At the DFT-LDA level, YScGaN3 [P3m1] shows a conventional cell volume of 67.91 Å³, a number of atoms in the cell of 6 and a volume per atom of 11.32 Å³.

At the PET-MAD-S 1.6 (machine-learned potential) level, YIr₂In [P6₃/mmc] shows a conventional cell volume of 157.0 Å³ and a number of atoms in the cell of 8.

According to DFT (PBEsol), Rb4PtPd [R-3m] has a conventional cell volume (hexagonal axes, Z = 3) of 725.0 Å³ and a volume per atom of 40.28 Å³.

According to DFT (PBEsol), La4Zr3O12 [R-3] has a conventional cell volume (hexagonal axes) of 770.2 Å³ and a number of atoms in the cell of 57.